Simulation summary

When cubic As3 Ba4 (I-43d, #220) is calculated with r2SCAN+rVV10, the site moments (As) is 0.08 μB.
We ran r2SCAN+rVV10 on SrRhBi2 (P4/nmm) and found that its site moments (Rh) is 0.35 μB.
When tetragonal Cu5 Ni2 Pt1 (I4/mmm, #139) is calculated with r2SCAN, the site moments (Ni) is 0.28 μB.
When monoclinic C16H16CuN2S4 (P21/c, #14) is calculated with r2SCAN+rVV10, the site moments (Cu) is 0.41 μB.
When monoclinic S6 Tl3 U2 V1 (C2/m, #12) is calculated with r2SCAN, the site moments (U) is 2.28 μB and the site moments (V) is 2.39 μB.
We ran r2SCAN+rVV10 on monoclinic Ba1 Br8 Li1 Pu2 (P2/m, #10) and found that its site moments (Pu) is 5.19 μB.
We ran r2SCAN+rVV10 on monoclinic Br7 Ga2 Hg2 (Cm, #8) and found that its site moments (Hg) is 0.08 μB.
We ran r2SCAN on monoclinic Ba2 F8 Np1 (C2/m, #12) and found that its site moments (Np) is 2.58 μB.
We ran r2SCAN+U on orthorhombic F6 K1 W1 (Immm, #71) and found that its site moments (W) is 0.45 μB.
We ran r2SCAN+rVV10 on orthorhombic Au1 La4 Te3 (Cmmm, #65) and found that its site moments (Au) is 0.04 μB.
We ran r2SCAN+U on trigonal Cr1 O6 Ta1 Y1 (P-31c, #163) and found that its site moments (Cr) is 1.72 μB.
We ran r2SCAN+rVV10 on NH4Eu(SO4)2 (P21/c) and found that its site moments (Eu) is 6.01 μB.